{"formula": "trigonal CaAs₂O₆", "sg": "P3̄1m", "xc": "DFT-r2SCAN", "constant-volume specific heat (Cv, 298 K) [kJ/(kg K)]": 0.540}
{"formula": "tetragonal Co₂NiPd", "sg": "P4/nmm", "xc": "DFT-r2SCAN", "modulus of the palladium nuclear quadrupole coupling e²Qq/h [MHz]": 36.2, "Pd NQR frequency ν_NQR (highest line) [MHz]": 10.9}
{"formula": "triclinic Ag₄Sn₂S₂Te₃Se", "sg": "P1", "xc": "HISS", "mean atomic volume [Å³ per atom]": 29.2}
{"formula": "monoclinic ZnInGeAs₃", "sg": "Cm", "case": "free carriers (electrons)", "xc": "HSE06 with spin–orbit coupling", "thermoelectric power at 300 K and a carrier density of 1e+18 cm⁻³ [uV/K]": -127, "thermoelectric power at 300 K and a carrier density of 1e+19 cm⁻³ [uV/K]": -101, "thermoelectric power at 300 K and a carrier density of 1e+20 cm⁻³ [uV/K]": -55}
{"formula": "LaInSe2", "sg": "P21", "xc": "DFT-r2SCAN", "softest optical mode frequency at q = 0 (negative if unstable) [cm^-1]": 19.76}
{"formula": "orthorhombic Sc₃ZnN (121) surface", "sg": "Imma", "xc": "DFT-r2SCAN", "workfunction [eV]": 2.53}
{"formula": "tetragonal Hf₂FeCo", "sg": "P4/mmm", "xc": "DFT-r2SCAN", "g(E_F) [per eV per atom]": 0.42}
{"formula": "Fm-3m K2SnCl6(110) on Pm-3m BaSnO3(110)", "xc": "r2SCAN+rVV10 with HSE06 band edges", "VBM of K₂SnCl₆ relative to BaSnO₃ [eV]": -1.02, "CBM of K₂SnCl₆ relative to BaSnO₃ [eV]": 0.0894}
{"formula": "rocksalt barium monotelluride", "sg": "Fm3̄m", "xc": "DFT-HSE06", "calculated energy gap [eV]": 2.31}
{"formula": "orthorhombic Ba₂Ni₃Ge₂", "sg": "Pmma", "xc": "DFT-r2SCAN", "n(Ge 4p) per atom summed over filled states": 3.6, "occupied Ge 4p band centre relative to E_F [eV]": -2.85}
{"formula": "monoclinic Ba₂Zn₂P₃", "sg": "C2/m", "xc": "r2SCAN+rVV10", "NN P–P separation [Å]": 2.25, "NN Zn–P separation [Å]": 2.42, "NN Ba–P separation [Å]": 3.12}
{"formula": "trigonal Ba₂CoZnO₂S₂", "sg": "P3m1", "case": "+2.4% biaxial strain in the (0001) plane", "xc": "DFT-HSE06", "maximum site-projected spin moment [Bohr magnetons]": 2.316}
{"formula": "cubic Cs₂AgRhCl₆", "sg": "Fm3̄m", "xc": "vdW-DF-C09", "mean atomic volume [Å³ per atom]": 25.3}
{"formula": "hexagonal Zr₃NiIrAuZn₃", "sg": "P6̄", "xc": "DFT-r2SCAN", "ρ × λ (worst axis) [×10⁻¹⁶ Ω m²]": 28.9}
{"formula": "monoclinic Na₂AgNiO₄", "sg": "P2/m", "xc": "r2SCAN+U", "N_V (300 K) [cm⁻³]": 7.5e+19, "valence-band separation E_v1 − E_v2 within the VBM spin channel [eV]": 0.40, "absolute energy difference between the majority- and minority-spin VBMs [eV]": 0.05}
{"formula": "hexagonal La₆CoZn₂", "sg": "P6̄2m", "xc": "DFT-r2SCAN", "N_5d(E_F) of La in states/(eV·La atom)": 1.21, "N_4f(E_F) of La in states/(eV·La atom)": 0.12, "N_3d(E_F) of Co in states/(eV·Co atom)": 0.82, "N_3d(E_F) of Zn in states/(eV·Zn atom)": 0.012}
{"formula": "triclinic Gd₄Zr₃O₁₂", "sg": "P1̄", "xc": "DFT-r2SCAN", "stiffness matrix element C11 [GPa]": 267, "stiffness matrix element C12 [GPa]": 131, "stiffness matrix element C13 [GPa]": 124, "stiffness matrix element C22 [GPa]": 283, "stiffness matrix element C23 [GPa]": 109, "stiffness matrix element C33 [GPa]": 229}
{"formula": "rhombohedral CsTi₆InSnBi₄", "sg": "R3m", "xc": "r2SCAN+rVV10", "calculated energy gap [eV]": 0.00}
{"formula": "gamma-Sr₂GeSe₄", "case": "Ni atom occupying a Ge lattice site", "xc": "r2SCAN+rVV10 with HSE06 band edges", "zero-phonon line for electron capture in charge state 0 [eV]": 1.74, "lattice reorganization energy λ (e⁻ capture, initial q = 0) [eV]": 0.48, "avg. phonon energy (e⁻ capture at q = 0) [meV]": 16, "lower bound on the HR factor for electron capture at charge 0": 29.4, "classical energy barrier to non-radiative electron capture by the defect in charge state 0 [eV]": 0.82, "free-to-bound emission peak (radiative electron capture, initial q = 0) [eV]": 1.26}
{"formula": "In0.875Al0.125P/InP on InP(110)", "xc": "HSE06 with spin–orbit coupling", "CBM of InP relative to In₀.₈₇₅Al₀.₁₂₅P [eV]": -0.128, "VBM of In₀.₈₇₅Al₀.₁₂₅P relative to InP [eV]": -0.0246, "calculated band gap E_g of In₀.₈₇₅Al₀.₁₂₅P [eV]": 1.54, "calculated band gap E_g of InP [eV]": 1.38}
{"formula": "V2Te2O9", "sg": "Fdd2", "xc": "DFT-r2SCAN", "n(O 2p) per atom summed over filled states": 4.8, "normalized first moment of the occupied O 2p projected density of states about the VBM [eV]": -2.47}
{"formula": "cubic Mg₃AuIn", "sg": "Pm3̄m", "xc": "DFT-r2SCAN", "NN Mg–Au separation [Å]": 2.85, "NN Mg–In separation [Å]": 3.02, "NN Mg–Mg separation [Å]": 3.08}
{"formula": "Pnnm OsSb2(010) on Fd-3m Si(111)", "xc": "r2SCAN+rVV10", "separation work [J m-2]": 2.11, "minimum atom–atom distance between film and substrate [Å]": 2.54, "interfacial dipole energy [eV]": -0.197}
{"formula": "monoclinic ZrO2", "sg": "P21/c", "case": "C on O's site next to a vacancy of O", "xc": "DFT-HSE06", "remark": "C_O–v_O(+6) may not be converged", "metastable (+5/+6) CTL above the VBM [eV]": 2.77, "metastable (+5/+6) CTL below the CBM [eV]": 2.43}